Calculated properties

Mo4Ru3Ni3 [P3m1]
functional: PBEsol
lattice constant a: 2.689 Å
lattice constant c: 21.52 Å
density: 10.63 g/cm³
mean distance to the nearest neighbour: 2.587 Å